* Pt2Al (space group Pnma): r²SCAN net moment 0.00 μB/formula unit
* CrIr3 (space group Pm-3m): HSE06 magnetic moment 1.52 μB/formula unit